Simulation summary

crystal & symmetry & functional & result \\
\hline
ordered MgAs$_{0.5}$P$_{3.5}$ & P1 & GGA-PBEsol & volume of the conventional unit cell 197.8 Å³; number of atoms in the cell 10; volume per atom 19.78 Å³ \\
Li8PoTe3 & Pm-3m & r²SCAN & unit cell volume (12 atoms) 282.4 Å³ \\
HfZr3O8 & Amm2 & SevenNet-0 (machine-learned potential) & unit cell volume (24 atoms) 279.0 Å³ \\
grattarolaite (Fe$_{3}$O$_{7}$P) & - & r²SCAN & unit cell volume (hexagonal axes) 380.2 Å³; number of atoms in the cell 33 \\
Ag$_{3}$Nb & Fm$\bar{3}$m & MACE-MPA-0 (machine-learned potential) & cell volume 292.1 Å³; number of atoms in the cell 16 \\
FeO$_{6}$SrTiZr & F$\bar{4}$3m & GGA-PBE & volume of the unit cell 516.8 Å³; number of atoms in the cell 40; volume per atom 12.92 Å³ \\
Ca$_{6}$Se$_{8}$Zr & Fm$\bar{3}$m & GGA-PBEsol & unit cell volume 1579 Å³; number of formula units Z 4; volume per atom 26.31 Å³ \\
SeTi & P$\bar{6}$m2 & r²SCAN & volume of the unit cell 34.20 Å³; number of formula units Z 1; volume per atom 17.10 Å³ \\
AgBaO$_{2}$ & P4/mmm & MACE-MPA-0 (machine-learned potential) & unit cell volume 70.32 Å³; number of atoms in the cell 4; volume per atom 17.58 Å³ \\
Sb$_{2}$Te$_{3}$Y$_{4}$ & P$\bar{4}$3m & PET-OMat-S+D3(BJ) (machine-learned potential) & unit cell volume (9 atoms) 351.5 Å³; volume per atom 39.05 Å³ \\
K3La2TbS6 & C2/m & MACE-MPA-0 (machine-learned potential) & unit cell volume 684.8 Å³; number of formula units Z 2; volume per atom 28.53 Å³ \\
Mg$_{2}$Se$_{4}$Sn & Pnma & r2SCAN+rVV10 & conventional cell volume (28 atoms) 698.9 Å³; volume per atom 24.96 Å³ \\
AlGe$_{4}$Mo$_{4}$Si$_{3}$ & Imm2 & r²SCAN & unit cell volume 344.7 Å³; number of formula units Z 2 \\
Al$_{3}$W & P4/mmm & PET-OMat-S (machine-learned potential) & unit cell volume 63.95 Å³; number of atoms in the cell 4; volume per atom 15.99 Å³ \\
orthorhombic CuO$_{2}$Sr & - & MACE-MPA-0 (machine-learned potential) & unit cell volume 235.7 Å³; number of atoms in the cell 16 \\
CaPdAu6 & I4/mmm & GGA-PBEsol & cell volume V 278.7 Å³; number of formula units Z 2; volume per atom 17.42 Å³ \\
In3Al2Sb5 & Imm2 & GGA-PBEsol & volume of the conventional unit cell 645.3 Å³; number of formula units Z 2 \\
Au$_{5}$CaMg & I$\bar{4}$m2 & r²SCAN & unit cell volume (14 atoms) 271.7 Å³ \\
Au$_{2}$Bi$_{3}$MgSn$_{3}$ & R3m & r²SCAN & cell volume V (hexagonal axes, 27 atoms) 752.5 Å³; volume per atom 27.87 Å³ \\
AlB2-type Si$_{2}$Y & - & revPBE & cell volume V (Z = 1) 58.62 Å³ \\
AsCuGeS & R3m & HSE & unit cell volume (hexagonal axes, 12 atoms) 244.0 Å³ \\
AgCo$_{9}$Cu$_{2}$ & P$\bar{1}$ & HSE & unit-cell volume 301.3 Å³; number of formula units Z 2; volume per atom 12.55 Å³ \\
CaGeHfO$_{5}$ & C2/c & r²SCAN & unit cell volume (32 atoms) 424.6 Å³ \\
AuPS$_{4}$ & C2/c & r²SCAN & conventional cell volume 682.8 Å³; number of formula units Z 4 \\